Computed values

1. MnMgSe₂ in I4̄2d, tetragonal: DFT (LDA) total spin moment per formula unit 0.00 μB
2. Al₂MgAs₂Te₂ in P3̄m1, trigonal: r2SCAN+rVV10 total spin moment per formula unit 0.00 μB
3. SnS₂ in I4̄2d, tetragonal: r2SCAN+rVV10 total spin moment per formula unit 0.00 μB
4. Heusler Rh2MnSn in Fm-3m: vdW-DF3-opt2 (remark: in its own antiferromagnetic order) total spin moment per formula unit 0.00 μB
5. VSbSe in C2/m, monoclinic: r2SCAN+rVV10 total spin moment per formula unit 0.00 μB
6. MnSi₂ in I4/mmm, tetragonal: DFT-PBEsol (remark: other calculations of this phase find no net moment) total spin moment per formula unit 0.91 μB
7. Sn₅In₂V₃ in Cmmm, orthorhombic: DFT-r2SCAN total spin moment per formula unit 0.00 μB
8. WPoOCl₆ in C2, monoclinic: r2SCAN+rVV10 total spin moment per formula unit 0.00 μB
9. Ga₂Se₅ in I4/m, tetragonal: DFT-PBE total spin moment per formula unit 0.00 μB
10. GdHS in P6̄m2, hexagonal: DFT-r2SCAN total spin moment per formula unit 0.00 μB
11. NiFe₃S₆ in R3̄, rhombohedral: DFT (LDA) (remark: another spin order may be lower) total spin moment per formula unit 1.68 μB
12. WCo in Pm3̄m, cubic: DFT-r2SCAN (remark: not the ground state) total spin moment per formula unit 2.31 μB
13. RhPtTe₃ in R3̄m, rhombohedral: r2SCAN+rVV10 total spin moment per formula unit 0.00 μB
14. ReMn₃Sr₄Si₄ in I4̄2m, tetragonal: r2SCAN+rVV10 (remark: another spin order may be lower) total spin moment per formula unit 10.09 μB
15. Pd₅Co₂Mn in Cmmm, orthorhombic: WC (remark: another spin order may be lower) total spin moment per formula unit 9.08 μB
16. NiMnSi in F4̄3m, cubic: DFT-PBE total spin moment per formula unit 3.0 μB
17. Mn4CoNi3 in Fmm2: DFT-r2SCAN total spin moment per formula unit 0.00 μB
18. NiCoZr₂GeSb in I2₁2₁2₁, orthorhombic: DFT-r2SCAN total spin moment per formula unit 0.00 μB
19. NiCoF₄ in Cmmm, orthorhombic: DFT-HSE06 total spin moment per formula unit 1.00 μB
20. CoAg₄S₃ in I4/mmm, tetragonal: r2SCAN+rVV10 total spin moment per formula unit 0.00 μB
21. Ru₂CaGe₂ in I4/mmm, tetragonal: DFT-r2SCAN total spin moment per formula unit 0.00 μB
22. AlO(NO3) in P-1: r2SCAN+rVV10 total spin moment per formula unit 0.00 μB
23. Fe₁₃Zr₆Sb in I4/mcm, tetragonal: DFT-r2SCAN (remark: the magnetic order is undecided) total spin moment per formula unit 30.11 μB
24. MoK₃F₆ in P2₁/c, monoclinic: r2SCAN+U (remark: the magnetic order is undecided) total spin moment per formula unit 3.0 μB